1. VFe2Al in Fm-3m, #225: PET-OMat-S (machine-learned potential) volume of the conventional unit cell (Z = 4) 185.4 Å³
2. Sr2OTe in P4/nmm, #129: MACE-MPA-0+D3(BJ) (machine-learned potential) unit cell volume 212.8 Å³, number of formula units Z 2
3. CuO in P4/mbm, #127: r²SCAN+U conventional cell volume (8 atoms) 81.52 Å³
4. Sc8Si3AsTe4 in R-3m, #166: r2SCAN meta-GGA cell volume V (hexagonal axes) 1108 Å³, number of atoms in the cell 48
5. LaPtGe in P63/mmc: MACE-MPA-0 (machine-learned potential) conventional cell volume 140.7 Å³, number of formula units Z 2
6. TiTaWPt in P4mm, #99: AM05 volume of the conventional unit cell (4 atoms) 63.32 Å³
7. H2HfTeO6 in R-3, #148: r2SCAN meta-GGA unit cell volume (hexagonal axes, 30 atoms) 270.1 Å³
8. In4AlAsSb4 in R3m, #160: SOGGA volume of the unit cell (hexagonal axes) 957.0 Å³, number of atoms in the cell 30, volume per atom 31.90 Å³